Calculated properties

Ti2RhGe2 in P4/mbm, #127 by r2SCAN → energy above the ground-state hull 49 meV atom⁻¹, cohesive energy 5.23 eV/atom, density of states at the Fermi energy 0.52 per eV per atom, band-structure Sommerfeld coefficient γ_band 6.15 mJ/(mol K²), mass density 7.38 g/cm^3
Ir2GeSb in Pmc21, #26 by r2SCAN → energy above the ground-state hull 42 meV atom⁻¹, cohesive energy 5.46 eV/atom, density of states at the Fermi energy 0.15 per eV per atom, band-structure Sommerfeld coefficient γ_band 1.40 mJ/(mol K²), mass density 13.79 g/cm^3, formation energy E_f calculated with spin–orbit coupling (SOC) -0.255 eV/atom
Pd5Te in C2/m, #12 by r2SCAN → energy above the ground-state hull 21 meV atom⁻¹, cohesive energy 3.98 eV/atom, density of states at the Fermi energy 0.67 per eV per atom, band-structure Sommerfeld coefficient γ_band 9.48 mJ/(mol K²), mass density 11.3 g/cm^3, formation energy E_f calculated with spin–orbit coupling (SOC) -0.178 eV/atom
AgGaAl2 in C2/c, #15 by r2SCAN → energy above the ground-state hull 73 meV atom⁻¹, cohesive energy 3.17 eV/atom, density of states at the Fermi energy 0.33 per eV per atom, band-structure Sommerfeld coefficient γ_band 3.12 mJ/(mol K²), mass density 5.79 g/cm^3
Ra2EuMoO6 in Fm-3m, #225 by r2SCAN → energy above the ground-state hull 0.0 meV atom⁻¹, cohesive energy 5.65 eV/atom, density of states at the Fermi energy 0.31 per eV per atom, band-structure Sommerfeld coefficient γ_band 7.2 mJ/(mol K²), mass density 8.31 g/cm^3, formation energy E_f calculated with spin–orbit coupling (SOC) -2.870 eV/atom
SrLa6In5 in Immm, #71 by r2SCAN → energy above the ground-state hull 72 meV atom⁻¹, cohesive energy 3.63 eV/atom, density of states at the Fermi energy 0.85 per eV per atom, band-structure Sommerfeld coefficient γ_band 24.0 mJ/(mol K²), mass density 6.39 g/cm^3
BaCuZnSi2 in I-4m2, #119 by r2SCAN → energy above the ground-state hull 49 meV atom⁻¹, cohesive energy 3.65 eV/atom, density of states at the Fermi energy 0.31 per eV per atom, band-structure Sommerfeld coefficient γ_band 3.65 mJ/(mol K²), mass density 5.48 g/cm^3
SrAgGa2 in Cmcm by r2SCAN → energy above the ground-state hull 72 meV atom⁻¹, cohesive energy 2.96 eV/atom, density of states at the Fermi energy 0.34 per eV per atom, band-structure Sommerfeld coefficient γ_band 3.24 mJ/(mol K²), mass density 6.33 g/cm^3
MgNi4Bi in F-43m, #216 by r2SCAN → energy above the ground-state hull 144 meV atom⁻¹, cohesive energy 3.73 eV/atom, density of states at the Fermi energy 0.86 per eV per atom, band-structure Sommerfeld coefficient γ_band 12.24 mJ/(mol K²), mass density 9.39 g/cm^3, formation energy E_f calculated with spin–orbit coupling (SOC) 0.074 eV/atom
KPtS2O9 in P-1, #2 by r2SCAN → energy above the ground-state hull 20 meV atom⁻¹, cohesive energy 4.19 eV/atom, density of states at the Fermi energy 0.22 per eV per atom, band-structure Sommerfeld coefficient γ_band 6.8 mJ/(mol K²), mass density 4.19 g/cm^3, formation energy E_f calculated with spin–orbit coupling (SOC) -1.270 eV/atom
Ba2AgIn3Ge4 in P-4m2, #115 by r2SCAN → energy above the ground-state hull 64 meV atom⁻¹, cohesive energy 3.34 eV/atom, density of states at the Fermi energy 0.34 per eV per atom, band-structure Sommerfeld coefficient γ_band 8.0 mJ/(mol K²), mass density 6.52 g/cm^3
Mn6Ga5 in C2/m, #12 by r2SCAN → energy above the ground-state hull 56 meV atom⁻¹, cohesive energy 3.22 eV/atom, density of states at the Fermi energy 0.53 per eV per atom, band-structure Sommerfeld coefficient γ_band 13.9 mJ/(mol K²), mass density 6.92 g/cm^3
U3Al2Si3 in I4cm, #108 by r2SCAN → energy above the ground-state hull 7 meV atom⁻¹, cohesive energy 5.07 eV/atom, density of states at the Fermi energy 0.62 per eV per atom, band-structure Sommerfeld coefficient γ_band 11.76 mJ/(mol K²), mass density 8.54 g/cm^3, formation energy E_f calculated with spin–orbit coupling (SOC) -0.386 eV/atom
Nb2VMo2 in R-3m by r2SCAN → energy above the ground-state hull 46 meV atom⁻¹, cohesive energy 5.83 eV/atom, density of states at the Fermi energy 0.71 per eV per atom, band-structure Sommerfeld coefficient γ_band 8.35 mJ/(mol K²), mass density 8.90 g/cm^3
CsAg2Hg2F7 in I4/mmm, #139 by r2SCAN → energy above the ground-state hull 50 meV atom⁻¹, cohesive energy 2.78 eV/atom, density of states at the Fermi energy 0.03 per eV per atom, band-structure Sommerfeld coefficient γ_band 0.7 mJ/(mol K²), mass density 6.84 g/cm^3, formation energy E_f calculated with spin–orbit coupling (SOC) -1.646 eV/atom
GdPa2O6 in Immm by r2SCAN → energy above the ground-state hull 0.0 meV atom⁻¹, cohesive energy 7.70 eV/atom, density of states at the Fermi energy 0.36 per eV per atom, band-structure Sommerfeld coefficient γ_band 7.65 mJ/(mol K²), mass density 9.89 g/cm^3, formation energy E_f calculated with spin–orbit coupling (SOC) -3.957 eV/atom
Co3NiGa4 in P4/mmm by r2SCAN → energy above the ground-state hull 19 meV atom⁻¹, cohesive energy 4.01 eV/atom, density of states at the Fermi energy 0.36 per eV per atom, band-structure Sommerfeld coefficient γ_band 6.72 mJ/(mol K²), mass density 9.08 g/cm^3
TiFeCuAl in F-43m by r2SCAN → energy above the ground-state hull 31 meV atom⁻¹, cohesive energy 4.50 eV/atom, density of states at the Fermi energy 0.60 per eV per atom, band-structure Sommerfeld coefficient γ_band 5.64 mJ/(mol K²), mass density 6.13 g/cm^3
PdIrO4 in I41md by r2SCAN → energy above the ground-state hull 16 meV atom⁻¹, cohesive energy 4.47 eV/atom, density of states at the Fermi energy 0.50 per eV per atom, band-structure Sommerfeld coefficient γ_band 7.02 mJ/(mol K²), mass density 9.34 g/cm^3, formation energy E_f calculated with spin–orbit coupling (SOC) -0.722 eV/atom
Pd2Ag2Zn in I4/mmm, #139 by r2SCAN → energy above the ground-state hull 0.0 meV atom⁻¹, cohesive energy 3.40 eV/atom, density of states at the Fermi energy 0.24 per eV per atom, band-structure Sommerfeld coefficient γ_band 2.85 mJ/(mol K²), mass density 10.63 g/cm^3
Sc2Mo4In3C3 in C2/c, #15 by r2SCAN → energy above the ground-state hull 1 meV atom⁻¹, cohesive energy 5.40 eV/atom, density of states at the Fermi energy 0.51 per eV per atom, band-structure Sommerfeld coefficient γ_band 14.3 mJ/(mol K²), mass density 7.62 g/cm^3
TiTa2Rh9 in P4/mmm by r2SCAN → energy above the ground-state hull 2 meV atom⁻¹, cohesive energy 6.46 eV/atom, density of states at the Fermi energy 0.52 per eV per atom, band-structure Sommerfeld coefficient γ_band 14.6 mJ/(mol K²), mass density 12.96 g/cm^3, formation energy E_f calculated with spin–orbit coupling (SOC) -0.658 eV/atom
ScTiPd4Al2 in P4/mmm, #123 by r2SCAN → energy above the ground-state hull 0.0 meV atom⁻¹, cohesive energy 4.92 eV/atom, density of states at the Fermi energy 0.53 per eV per atom, band-structure Sommerfeld coefficient γ_band 10.00 mJ/(mol K²), mass density 7.69 g/cm^3
CaPd2Ga2 in I4/mmm, #139 by r2SCAN → energy above the ground-state hull 19 meV atom⁻¹, cohesive energy 3.95 eV/atom, density of states at the Fermi energy 0.44 per eV per atom, band-structure Sommerfeld coefficient γ_band 5.15 mJ/(mol K²), mass density 6.98 g/cm^3
YMnRuP2 in I-4m2, #119 by r2SCAN → energy above the ground-state hull 146 meV atom⁻¹, cohesive energy 5.09 eV/atom, density of states at the Fermi energy 0.53 per eV per atom, band-structure Sommerfeld coefficient γ_band 6.25 mJ/(mol K²), mass density 6.62 g/cm^3
Sc2PdZn16 in R3m by r2SCAN → energy above the ground-state hull 8 meV atom⁻¹, cohesive energy 2.14 eV/atom, density of states at the Fermi energy 0.34 per eV per atom, band-structure Sommerfeld coefficient γ_band 15.2 mJ/(mol K²), mass density 7.29 g/cm^3
Ca3CuIn3Sn2 in P-62m by r2SCAN → energy above the ground-state hull 24 meV atom⁻¹, cohesive energy 3.19 eV/atom, density of states at the Fermi energy 0.23 per eV per atom, band-structure Sommerfeld coefficient γ_band 4.86 mJ/(mol K²), mass density 5.58 g/cm^3, formation energy E_f calculated with spin–orbit coupling (SOC) -0.538 eV/atom
Ti2MnPt in P4/mmm, #123 by r2SCAN → energy above the ground-state hull 64 meV atom⁻¹, cohesive energy 5.13 eV/atom, density of states at the Fermi energy 0.84 per eV per atom, band-structure Sommerfeld coefficient γ_band 7.92 mJ/(mol K²), mass density 9.44 g/cm^3, formation energy E_f calculated with spin–orbit coupling (SOC) -0.564 eV/atom
CuSe in P63mc by r2SCAN → energy above the ground-state hull 30 meV atom⁻¹, cohesive energy 3.38 eV/atom, density of states at the Fermi energy 0.73 per eV per atom, band-structure Sommerfeld coefficient γ_band 3.44 mJ/(mol K²), mass density 5.89 g/cm^3; vs experimental value: CuSe (P63/mmc): cohesive energy = 603 kJ/mol (heats of formation), density = 5.99 g/cm³ (298 K)
Y2Pd3ZnSn4 in P-4m2, #115 by r2SCAN → energy above the ground-state hull 55 meV atom⁻¹, cohesive energy 4.17 eV/atom, density of states at the Fermi energy 0.38 per eV per atom, band-structure Sommerfeld coefficient γ_band 9.0 mJ/(mol K²), mass density 8.02 g/cm^3, formation energy E_f calculated with spin–orbit coupling (SOC) -0.662 eV/atom
TaGaAl in Cmcm, #63 by r2SCAN → energy above the ground-state hull 66 meV atom⁻¹, cohesive energy 5.07 eV/atom, density of states at the Fermi energy 0.28 per eV per atom, band-structure Sommerfeld coefficient γ_band 2.01 mJ/(mol K²), mass density 9.58 g/cm^3, formation energy E_f calculated with spin–orbit coupling (SOC) -0.276 eV/atom
Sc2Hf2N3 in C2/m by r2SCAN → energy above the ground-state hull 90 meV atom⁻¹, cohesive energy 6.80 eV/atom, density of states at the Fermi energy 0.33 per eV per atom, band-structure Sommerfeld coefficient γ_band 5.53 mJ/(mol K²), mass density 8.78 g/cm^3, formation energy E_f calculated with spin–orbit coupling (SOC) -1.775 eV/atom